DFT results

According to r²SCAN+rVV10, a cubic PbSe (100)/half-Heusler HoAuSn (100) stack has a work of separation of 0.81 J/m² and a shortest distance across of 2.65 Å.
At the r²SCAN+rVV10 level, a CsCl-type TlCl (110)/cubic Si (110) stack, fit 2 shows a work of separation of 0.869 J/m², a shortest distance across of 2.16 Å and an interface dipole of -0.853 eV.
According to r²SCAN+rVV10, a cubic BaSnO₃ (110)/orthorhombic ZrGeTe₄ (010) stack has a work of separation of 0.47 J/m², a shortest distance across of 2.43 Å and an interface dipole of 0.12 eV.
At the r²SCAN+rVV10 level, a fcc Co (110)/rutile RuO₂ (100) stack shows a work of separation of 2.95 J/m² and a shortest distance across of 1.89 Å.
At the r²SCAN+rVV10 level, a tetragonal CaHI (001)/ilmenite-type CaSnO₃ (0001) stack shows a work of separation of 0.268 J/m², a shortest distance across of 3.29 Å and an interface dipole of 0.520 eV.
According to r²SCAN+rVV10, a tetragonal W₂B (001)/mullite-type Bi₂Al₄O₉ (001) stack (remark: this method failed a lab check: work of separation) has a work of separation of 1.90 J/m².
According to r²SCAN+rVV10, a hexagonal WN (0001)/cubic BaTe (100) stack (remark: this method failed a lab check: work of separation) has a work of separation of 1.51 J/m².
According to r²SCAN+rVV10, I4/mmm Gd2BiO2(001) on Fm-3m MgO(100), fit 2 (remark: this method failed a lab check: work of separation) has a work of separation of 0.316 J/m².
At the r²SCAN+rVV10 level, a rhombohedral Bi (01-12)/cubic CsF (100) stack (remark: this method failed a lab check: work of separation) shows a work of separation of 0.23 J/m².
At the r²SCAN+rVV10 level, W(110) on Li2SiO3(100) (lithium metasilicate structure) (remark: this method failed a lab check: a work of adhesion's change between two substrates) shows a work of separation of 0.76 J/m², a work of adhesion (at most twice the metal's surface energy) of 0.76 J/m² and a contact angle of 144 degrees.
According to r²SCAN+rVV10, a hexagonal BaAg₅ (11-21)/cubic BeSe (110) stack (remark: this method failed a lab check: work of separation) has a work of separation of 0.65 J/m².
At the r²SCAN+rVV10 level, P4/mmm TaRu(101) on Fm-3m TiC(100) shows a work of separation of 3.92 J/m², a shortest distance across of 2.12 Å and a contact potential of 0.104 eV.
At the r²SCAN+rVV10 level, I41/a CaZnF4(112) on R-3m SrNiF6(10-10) shows a work of separation of 0.533 J/m², a shortest distance across of 2.30 Å and an interface dipole of 0.199 eV.
According to r²SCAN+rVV10, the Co (0001)/Pt₂Si (100) (ThH2 type) interface has a work of separation of 3.56 J/m², a work of adhesion (at most twice the metal's surface energy) of 3.56 J/m², a contact angle of 67 degrees and a spacing of 2.09 Å.
At the r²SCAN+rVV10 level, a tetragonal MnGa (110)/hexagonal CdSe (11-20) stack (remark: this method failed a lab check: work of separation) shows a work of separation of 0.86 J/m².
At the r²SCAN+rVV10 level, Im-3m Li(110) on Fm-3m VH2(110), fit 4 shows a work of separation of 1.69 J/m², a shortest distance across of 1.72 Å and a contact potential of -0.527 eV.